First-principles data

Calculations on Sr<sub>2</sub>O(CN<sub>2</sub>) (space group R-3m) with DFT (r2SCAN) yield an electric field gradient (EFG) V<sub>zz</sub> at oxygen nuclei of -0.78 ×10²¹ V/m², a quadrupole asymmetry parameter for oxygen of 0.00, an absolute value of the nuclear quadrupole coupling constant of oxygen of 0.485 MHz, a highest O NQR frequency of 0.145 MHz, an electric field gradient (EFG) V<sub>zz</sub> at nitrogen nuclei of 1.57 ×10²¹ V/m² and a quadrupole asymmetry parameter for nitrogen of 0.00.
With DFT (r2SCAN), we obtain for W<sub>2</sub>MnFe<sub>3</sub> (space group P6<sub>3</sub>/mmc) an electric field gradient (EFG) V<sub>zz</sub> at tungsten nuclei of -6.49 ×10²¹ V/m², a quadrupole asymmetry parameter for tungsten of 0.00, an electric field gradient (EFG) V<sub>zz</sub> at manganese nuclei of -1.54 ×10²¹ V/m², a quadrupole asymmetry parameter for manganese of 0.00, an absolute value of the nuclear quadrupole coupling constant of manganese of 12.3 MHz and a highest Mn NQR frequency of 3.69 MHz.
With DFT (r2SCAN), we obtain for dipotassium hexafluorostannate (space group P4<sub>2</sub>/mnm) an electric field gradient (EFG) V<sub>zz</sub> at potassium nuclei of 1.04 ×10²¹ V/m², a quadrupole asymmetry parameter for potassium of 0.89, an absolute value of the nuclear quadrupole coupling constant of potassium of 1.52 MHz, a highest K NQR frequency of 0.853 MHz, an electric field gradient (EFG) V<sub>zz</sub> at tin nuclei of 2.57 ×10²¹ V/m² and a quadrupole asymmetry parameter for tin of 0.56.
Calculations on BaScZn<sub>10</sub> (space group Pmmm) with DFT (r2SCAN) yield an electric field gradient (EFG) V<sub>zz</sub> at barium nuclei of 6.36 ×10²¹ V/m², a quadrupole asymmetry parameter for barium of 0.52, an absolute value of the nuclear quadrupole coupling constant of barium of 36.3 MHz, a highest Ba NQR frequency of 18.9 MHz, an electric field gradient (EFG) V<sub>zz</sub> at scandium nuclei of -1.32 ×10²¹ V/m² and a quadrupole asymmetry parameter for scandium of 0.56.